Q: What does HSE give for Al₄PBiSb₂ (space group R3m, rhombohedral)?
A: The electron effective mass is 0.12 electron masses.

Q: What does r2SCAN+rVV10 give for ZrNa₂I₆ (space group R3̄, rhombohedral)?
A: The electron effective mass is 3.00 electron masses.

Task: estimate the r²SCAN result for BiCa₂NaO₅ (space group Immm, orthorhombic).
Answer: electron effective mass 0.55 electron masses

Q: What does r2SCAN+U give for V₂AuO₆ (space group C2/c, monoclinic)?
A: The electron effective mass is 1.50 electron masses.

Task: estimate the r2SCAN+rVV10 result for Cd₂GeSe₄ (space group I4̄2m, tetragonal).
Answer: electron effective mass 0.20 electron masses

Q: What does DFT-LDA give for AlAgMgCaS₄ (space group I4̄, tetragonal)?
A: The electron effective mass is 0.25 electron masses.

Task: estimate the r²SCAN result for Al₅P₄As (space group I4̄, tetragonal) (remark: doubtful).
Answer: electron effective mass 0.32 electron masses

Q: What does AM05 give for TiRb₂Br₄I₂ (space group C2/m, monoclinic) (remark: doubtful)?
A: The electron effective mass is 2.09 electron masses.